First-principles data

Crystal; Symmetry; Method; Result
Cd2Se5Zn3; I-4m2; PET-MAD-S 1.6+D3(BJ) (machine-learned potential); "unit cell volume 492.1 Å³; number of formula units Z 2"
C6H2O2N4Se9S2; C2; HSE06+D3; unit cell volume (Z = 2) 921.5 Å³
Hf3Mo3GeAs2; P-62m; DFT-r2SCAN; unit cell volume (9 atoms) 152.0 Å³
AcK2SbSe4; P2/m; r²SCAN+SOC; unit cell volume (8 atoms) 256.9 Å³
LaPd2Ge; Pnma; DFT-r2SCAN; unit cell volume (Z = 4) 318.1 Å³
hexagonal gallium nitride; -; DFT-r2SCAN; "unit cell volume 45.48 Å³; number of atoms in the cell 4"
CGeSn2; P-4m2; MACE-MPA-0 (machine-learned potential); "unit cell volume 89.00 Å³; number of atoms in the cell 4"
AgLa2Si; P2_1/m; DFT-r2SCAN; "unit cell volume 222.6 Å³; number of formula units Z 2; volume per atom 27.83 Å³"